{"compound": "BrMnO2Sr", "space_group": "Cmcm", "method": "r2SCAN+U", "volume of the unit cell (Z = 4) [Å³]": 392.6}
{"compound": "CuLaSr2", "space_group": "P4mm", "method": "PET-OMat-S (machine-learned potential)", "unit cell volume [Å³]": 148.1, "number of formula units Z": 1}
{"compound": "P2Ru2Y", "space_group": "I4/mmm", "method": "r2SCAN-L", "cell volume (Z = 2) [Å³]": 157.0}
{"compound": "PtRh2Se5", "space_group": "P-1", "method": "r2SCAN+rVV10", "unit-cell volume [Å³]": 1562, "number of atoms in the cell": 80}
{"compound": "ordered MgSi0.5Ge0.5O3", "space_group": "Cm", "method": "RPBE", "unit-cell volume (20 atoms) [Å³]": 227.0, "volume per atom [Å³]": 11.35}
{"compound": "GdLu3O6", "space_group": "Ia-3", "method": "r2SCAN", "volume of the unit cell (80 atoms) [Å³]": 1147}
{"compound": "BaCdMg2Pb2", "space_group": "Amm2", "method": "r2SCAN", "unit cell volume [Å³]": 375.7, "number of formula units Z": 2}
{"compound": "Al4Rh5W", "space_group": "P4/mmm", "method": "PBEsol", "unit-cell volume (10 atoms) [Å³]": 133.5}
{"compound": "Au2CuSc3Zn3", "space_group": "P-62m", "method": "r2SCAN", "unit cell volume [Å³]": 156.7, "number of atoms in the cell": 9}
{"compound": "MoPtRh", "space_group": "I4mm", "method": "PBEsol", "unit cell volume [Å³]": 86.98, "number of atoms in the cell": 6, "volume per atom [Å³]": 14.50}
{"compound": "YTiCu2", "space_group": "P4/mmm", "method": "vdW-DF-cx", "volume of the conventional unit cell (Z = 1) [Å³]": 67.73}
{"compound": "rucklidgeite (Bi2PbTe4)", "method": "r2SCAN+rVV10", "volume of the unit cell (hexagonal axes) [Å³]": 729.8, "number of formula units Z": 3}